Computed values

With r²SCAN+rVV10, harmonic, we obtain for monoclinic Zn2(NH2)F3 (Cm) a r2SCAN frequency of the lowest optical mode at Γ (negative values denote imaginary frequencies) of 112 1/cm, a highest zone-centre mode frequency from r²SCAN, neglecting LO–TO splitting of 3530 1/cm, a softest cell-doubling zone-boundary phonon in r2SCAN (imaginary frequencies given as negative) of 23 1/cm, a frequency of the most unstable phonon mode from r2SCAN (negative, or 0 if all modes are stable) of 0 1/cm, a maximum phonon frequency (r2SCAN) of 3543 1/cm and a mode-averaged phonon frequency ω_avg from the r2SCAN meta-GGA of 644 1/cm.
Calculations on rhombohedral CdSnAs2 (R-3m) with r²SCAN+rVV10 yield an atomic volume of 22 Å³/atom.
Calculations on cubic MoCrTe6 (Fm-3m) with PBE yield a formation energy of 0.4 eV atom⁻¹.
Calculations on Sr3Ge2O7 (I4/mmm) with r2SCAN yield a shear modulus of elasticity of 96 GPa and a modulus of elasticity in tension of 237 GPa.
With Boltzmann equation in r²SCAN, we obtain for trigonal Ce2ON2 (P-3m1) a lattice thermal conductivity (κxx + κyy + κzz)/3 at 300 K (r2SCAN, BTE) of 4.63 W m-1 K-1.
With PBEsol, we obtain for orthorhombic CsPbSb (Imm2) an atomic volume of 39 Å³/atom.
With PBEsol, we obtain for sulvanite Cu3NbSe4 (P-43m) a lowest zone-center optical phonon frequency (negative if imaginary) of 73.01 1/cm, an ε∞ (isotropic average) of 7.827, a lattice thermal conductivity at 300 K, averaged over x, y and z of 6.083 W m-1 K-1, a directionally averaged lattice thermal conductivity at 300 K without isotope scattering of 6.188 W m-1 K-1, a direction-averaged n(0) of 2.798 and a birefringence n∥ − n⊥ relative to the optic axis of 0.000.
With r2SCAN, we obtain for monoclinic BaCrTiF7 (Cc) a ρ of 4.37 g/cm3, a decomposition energy (negative if stable) of 53 meV/atom and an energy of cohesion of 5.18 eV atom⁻¹.
Calculations on CuAu-ordered Ga0.5Al0.5As with PBE+D3 yield an atomic volume of 23 Å³/atom.
With r²SCAN+rVV10, we obtain for monoclinic KRe3O2N4 (Cm) a formation energy of -0.7 eV atom⁻¹.
Calculations on trigonal BiTiSbO6 (P-31c) with HSE06 yield a net magnetization of 0.0 μB/atom.
Calculations on orthorhombic CaPtPb (Pnma) with r2SCAN yield a ρ of 10.38 g/cm3, a decomposition energy (negative if stable) of -38 meV/atom, an energy of cohesion of 4.33 eV atom⁻¹ and a N(EF) of 0.48 per eV per atom.
Calculations on cubic Na3VSe4 (I-43m) with PET-MAD-S 1.6 (machine-learned potential) (remark: without LO-TO splitting) yield a highest Γ-point phonon frequency of 357 1/cm.
With HSE06, we obtain for Ac3AgSnS7 (P63) a formation energy of -1.6 eV atom⁻¹.
Calculations on orthorhombic NaAg2Sb (Cmcm) with phonons alone in PBEsol, at 300 K yield an electronic mean free path ℓ at T = 300 K of 6.8 nm.
With r²SCAN+rVV10, we obtain for tetragonal LaAgSiS4 (I-4) a ρ of 4.34 g/cm3, a decomposition energy (negative if stable) of 28 meV/atom and an energy of cohesion of 4.79 eV atom⁻¹.